* Ba<sub>2</sub>O<sub>6</sub>SnTi in P4/mmm: SevenNet-l3i5 (machine-learned potential) cell volume (Z = 1) 139.0 Å³, volume per atom 13.90 Å³
* FeRuO4 in Cmmm: DFT-r2SCAN volume of the unit cell 124.1 Å³, number of formula units Z 2, volume per atom 10.34 Å³
* AgGaMn<sub>2</sub>Te<sub>4</sub> in I-42m: DFT-r2SCAN (remark: not the ground state) conventional cell volume 501.2 Å³, number of formula units Z 2
* IrNiSn<sub>4</sub> in R-3m: DFT-HSE06 volume of the conventional unit cell (hexagonal axes) 371.3 Å³, number of atoms in the cell 18
* CuNb<sub>3</sub>Se<sub>6</sub> in P6<sub>3</sub>22: r²SCAN+rVV10 conventional cell volume 400.2 Å³, number of formula units Z 2
* HfSe<sub>4</sub>Te in C2/m: PET-OMat-S+D3(BJ) (machine-learned potential) conventional cell volume (12 atoms) 309.4 Å³
* cobalt phosphoselenide in P2<sub>1</sub>3: DFT-r2SCAN unit cell volume (Z = 4) 174.0 Å³
* Ag<sub>2</sub>Cd<sub>2</sub>P<sub>4</sub>Sr<sub>3</sub> in P-3m1: AM05 volume of the conventional unit cell (11 atoms) 252.1 Å³